Calculated properties

K$_2$CoBr$_2$Cl$_4$ in C2/m was studied in r²SCAN+U+rVV10, where its energy above the hull (EAH) equals 144 meV atom⁻¹, its DOS at the Fermi level equals 0.29 per eV per atom, its Sommerfeld parameter γ from the bare DOS at E$_F$ equals 6.12 mJ/(mol K²) and its density ρ equals 3.20 g/cc. SrNiRuGe2 in I-4m2 was studied in DFT (r2SCAN), where its energy above the hull (EAH) equals 0.0 meV atom⁻¹, its E$_{coh}$ equals 4.64 eV per atom, its DOS at the Fermi level equals 0.31 per eV per atom, its Sommerfeld parameter γ from the bare DOS at E$_F$ equals 3.60 mJ/(mol K²) and its density ρ equals 7.03 g/cc. NbPt12Sn3 in P4/mmm was studied in DFT (r2SCAN), where its energy above the hull (EAH) equals 13 meV atom⁻¹, its E$_{coh}$ equals 5.74 eV per atom, its DOS at the Fermi level equals 0.29 per eV per atom, its Sommerfeld parameter γ from the bare DOS at E$_F$ equals 10.9 mJ/(mol K²), its density ρ equals 17.9 g/cc and its formation energy per atom including spin-orbit coupling equals -0.426 eV per atom. Within DFT (r2SCAN), YbPdAl in Pnma is found to have an energy above the hull (EAH) of 0.0 meV atom⁻¹, an E$_{coh}$ of 4.09 eV per atom, a DOS at the Fermi level of 0.91 per eV per atom, a Sommerfeld parameter γ from the bare DOS at E$_F$ of 6.42 mJ/(mol K²), a density ρ of 8.65 g/cc and a formation energy per atom including spin-orbit coupling of -0.872 eV per atom.